DFT results

Ti₂Nb₂RuAl₇ (Imm2, orthorhombic) by PBEsol → cell volume (24 atoms) 369.6 Å³
LaCdSbO (P4/nmm, tetragonal) by HSE06 → cell volume (Z = 2) 184.6 Å³, volume per atom 23.08 Å³
LaFeGe₃ (I4mm, tetragonal) by rSCAN → cell volume (10 atoms) 187.3 Å³
Sc₈N₇ (Fm3̄m, cubic) by r²SCAN → cell volume (Z = 4) 730.8 Å³
LaCu₄Au₈ (I4/mmm, tetragonal) by r²SCAN → cell volume (Z = 2) 442.5 Å³
ZrTiIr₄ (F4̄3m, cubic) by PET-MAD-S 1.6 (machine-learned potential) → cell volume (24 atoms) 392.1 Å³
Nb₅VIn₂ (I4/mmm, tetragonal) by HSE06 → cell volume (16 atoms) 290.4 Å³
Mg6Se5Te (P3m1) by SevenNet-0 (machine-learned potential) → cell volume (12 atoms) 337.3 Å³, volume per atom 28.11 Å³